Calculated properties

Compound	Space group	Functional	Remark	Result
tetragonal MgKP	P4/nmm	r²SCAN	-	volume of the conventional unit cell (6 atoms) 149.5 Å³
tetragonal ordered Cd0.5Hg0.5Sn0.5Ge0.5As2	I-4	GGA-PBEsol	-	volume of the conventional unit cell (16 atoms) 425.1 Å³
tetragonal AlY3H4	P4/mmm	r²SCAN	-	volume of the conventional unit cell (Z = 1) 118.2 Å³
rutile TiO2	P42/mnm	GGA-PBEsol	-	volume of the conventional unit cell 61.95 Å³; number of atoms in the cell 6
orthorhombic ZrCu2BeS4	Fmm2	HSE	-	volume of the conventional unit cell (32 atoms) 594.1 Å³
TaNb	P4/nmm	PET-OMAD-S (machine-learned potential)	-	volume of the conventional unit cell 140.8 Å³; number of formula units Z 4; volume per atom 17.60 Å³
β-Ge3N4	P63/m	PET-MAD-S 1.6+D3(BJ) (machine-learned potential)	-	volume of the conventional unit cell 171.1 Å³; number of atoms in the cell 14
Co2MnAl	Fm-3m	r²SCAN	-	volume of the conventional unit cell (Z = 4) 181.4 Å³
orthorhombic CuNiMg	Imma	r²SCAN	-	volume of the conventional unit cell 160.6 Å³; number of formula units Z 4
monoclinic PbRb2Sb2	C2/m	r²SCAN+rVV10	-	volume of the conventional unit cell (20 atoms) 770.2 Å³
trigonal Sn4SSe7	P3m1	BEEF-vdW	-	volume of the conventional unit cell 350.1 Å³; number of formula units Z 1
SrCu2O2	I41/amd	r²SCANh	-	volume of the conventional unit cell 291.0 Å³; number of formula units Z 4
hexagonal NiZr6Te2	P-62m	r²SCAN	-	volume of the conventional unit cell 191.3 Å³; number of formula units Z 1
orthorhombic Ti4CSb2	Pbam	r²SCAN	-	volume of the conventional unit cell 240.9 Å³; number of formula units Z 2; volume per atom 17.21 Å³
monoclinic Au3Rb3I8	C2/c	r²SCAN+rVV10	-	volume of the conventional unit cell 2162 Å³; number of formula units Z 4; volume per atom 38.60 Å³
rhombohedral Bi8S9	R-3m	r²SCAN+D3(BJ)	-	volume of the conventional unit cell (hexagonal axes) 1383 Å³; number of atoms in the cell 51; volume per atom 27.11 Å³
monoclinic V2NiO6	C2/m	PET-OMat-S (machine-learned potential)	doubtful: it relaxed to a cell whose proportions differ from the given one's by over 8%	volume of the conventional unit cell 243.1 Å³; number of formula units Z 2; volume per atom 13.50 Å³
MgNiO2	P4/mmm	HSE	-	volume of the conventional unit cell (16 atoms) 146.4 Å³
Y2Fe3Al	R-3m	r²SCAN	-	volume of the conventional unit cell (hexagonal axes, 18 atoms) 314.8 Å³; volume per atom 17.49 Å³
rhombohedral Ga3ZnCu4	R-3m	r²SCAN	-	volume of the conventional unit cell (hexagonal axes, 24 atoms) 313.2 Å³
cubic Pt7Li	Fm-3m	r²SCAN	-	volume of the conventional unit cell 473.9 Å³; number of formula units Z 4
monoclinic CaBaCl8	P2/m	r²SCAN+rVV10	-	volume of the conventional unit cell 285.4 Å³; number of formula units Z 1; volume per atom 28.54 Å³
PdAuSn	F-43m	GGA-PBEsol	-	volume of the conventional unit cell 245.0 Å³; number of formula units Z 4
quadruple perovskite Cr4Cu3LaO12	-	r²SCAN+U	-	volume of the conventional unit cell (Z = 2) 392.0 Å³
hexagonal AgTe	P6_3/mmc	PET-OMat-S (machine-learned potential)	-	volume of the conventional unit cell (4 atoms) 102.1 Å³
rock-salt BaTe	Fm-3m	r²SCAN	-	volume of the conventional unit cell 352.2 Å³; number of formula units Z 4
hexagonal Be	P6_3/mmc	revPBE	-	volume of the conventional unit cell (2 atoms) 16.16 Å³; volume per atom 8.080 Å³
cubic AgBC4N4	P-43m	HSE	-	volume of the conventional unit cell 193.4 Å³; number of atoms in the cell 10
tetragonal MoTa8	I4/mmm	r²SCAN	-	volume of the conventional unit cell 318.6 Å³; number of formula units Z 2; volume per atom 17.70 Å³
antiperovskite Sr3SnO	Pm-3m	HSE	-	volume of the conventional unit cell 136.3 Å³; number of atoms in the cell 5
PbGa	I-4m2	GGA-PBE	-	volume of the conventional unit cell (Z = 2) 106.8 Å³; volume per atom 26.70 Å³
Y3Sc3FeP2	Amm2	GGA-PBEsol	-	volume of the conventional unit cell (Z = 2) 364.3 Å³